Calculated properties

Compound	Space group	experiment	Functional	Remark	Result
tetragonal LuNpO4	P4/mmm, tetragonal	-	r2SCAN+U	-	E_hull 51 meV per atom; calculated density 10.75 g/cm3
triclinic C32H28N2S4	P-1, triclinic	-	r2SCAN+rVV10	-	E_hull 180 meV per atom; cohesive energy of the solid 5.04 eV/atom; calculated density 1.42 g/cm3
tetragonal CaGeSe2	P4/mmm, tetragonal	-	r²SCAN	-	E_hull 81 meV per atom; cohesive energy of the solid 3.95 eV/atom; calculated density 4.61 g/cm3
Sr5Sb4	Cmce	-	r2SCAN+rVV10	-	E_hull 0.0 meV per atom; cohesive energy of the solid 3.58 eV/atom; calculated density 4.84 g/cm3; ΔEf with SOC -1.255 eV/atom
trigonal YbBPO5	P3_221, trigonal	-	r²SCAN	-	E_hull 71 meV per atom; cohesive energy of the solid 6.03 eV/atom; calculated density 5.66 g/cm3; ΔEf with SOC -2.790 eV/atom
orthorhombic Rb3Ti2Br9	Cmc2_1, orthorhombic	-	r2SCAN+U+rVV10	-	E_hull 0.0 meV per atom; calculated density 4.02 g/cm3
monoclinic TlRhCl6	C2, monoclinic	-	r2SCAN+rVV10	-	E_hull 0.0 meV per atom; cohesive energy of the solid 2.96 eV/atom; calculated density 4.32 g/cm3; ΔEf with SOC -0.948 eV/atom
IrAsS	Pmn21	IrAsS (pyrite type, Pa-3): density 10.23 g/cm³ (298 K, X-ray density)	r²SCAN	-	E_hull 39 meV per atom; cohesive energy of the solid 4.98 eV/atom; calculated density 9.79 g/cm3; ΔEf with SOC -0.657 eV/atom
PbGa2UI8	P2/m	-	r2SCAN+U	-	E_hull 120 meV per atom; calculated density 5.01 g/cm3
monoclinic AgMgGe2O6	C2/c, monoclinic	-	r²SCAN	-	E_hull 85 meV per atom; cohesive energy of the solid 4.61 eV/atom; calculated density 5.15 g/cm3
cubic sodium sulphide	-	cohesive energy 2.998 eV per atom (antifluorite), density 1.856 g/cm³ (cubic, 287 K)	r²SCAN	-	E_hull 0.0 meV per atom; cohesive energy of the solid 2.98 eV/atom; calculated density 1.88 g/cm3
hexagonal Ho3CuSiS7	P6_3, hexagonal	-	r²SCAN	4f levels left out	E_hull 0.0 meV per atom; calculated density 5.67 g/cm3
Rb2KTl3Cl6	C2/m	-	r2SCAN+rVV10	-	E_hull 25 meV per atom; cohesive energy of the solid 3.18 eV/atom; calculated density 4.36 g/cm3; ΔEf with SOC -1.679 eV/atom
monoclinic BaAcTcN4	P2_1/m, monoclinic	-	r²SCAN	-	E_hull 0.0 meV per atom; cohesive energy of the solid 5.38 eV/atom; calculated density 6.38 g/cm3; ΔEf with SOC -0.955 eV/atom
triclinic C30H26N8NiO4S6	P-1, triclinic	-	r2SCAN+rVV10	-	E_hull 312 meV per atom; cohesive energy of the solid 4.89 eV/atom; calculated density 1.68 g/cm3
C18H21O6P	P1	-	r2SCAN+rVV10	-	E_hull 200 meV per atom; cohesive energy of the solid 4.86 eV/atom; calculated density 1.43 g/cm3
orthorhombic Tl3IBr2	Immm, orthorhombic	-	r2SCAN+rVV10	-	E_hull 36 meV per atom; cohesive energy of the solid 2.75 eV/atom; calculated density 6.56 g/cm3; ΔEf with SOC -0.758 eV/atom
tetragonal AgGaO2 (silver gallium oxide)	I-42d, tetragonal	-	r²SCAN	-	E_hull 88 meV per atom; cohesive energy of the solid 4.18 eV/atom; calculated density 6.43 g/cm3
monoclinic Na3LuI6	C2, monoclinic	-	r2SCAN+rVV10	-	E_hull 12 meV per atom; cohesive energy of the solid 3.16 eV/atom; calculated density 4.53 g/cm3; ΔEf with SOC -1.469 eV/atom
tetragonal Sr2TaMoO6	I4/m, tetragonal	-	r2SCAN+U	-	E_hull 0.0 meV per atom; calculated density 6.93 g/cm3; ΔEf with SOC -3.095 eV/atom
EuGaTeO6	P-31c	-	r²SCAN	-	E_hull 0.0 meV per atom; cohesive energy of the solid 4.74 eV/atom; calculated density 6.48 g/cm3; ΔEf with SOC -2.040 eV/atom
rhombohedral NaLi2LaBr6	R3, rhombohedral	-	r2SCAN+rVV10	-	E_hull 53 meV per atom; cohesive energy of the solid 3.67 eV/atom; calculated density 3.88 g/cm3
monoclinic Li2Fe(AsO4)(CO3)	P2_1/m, monoclinic	-	r2SCAN+U	-	E_hull 41 meV per atom; calculated density 3.17 g/cm3
orthorhombic RbCdPdF6	Imma, orthorhombic	-	r²SCAN	-	E_hull 48 meV per atom; cohesive energy of the solid 3.43 eV/atom; calculated density 4.82 g/cm3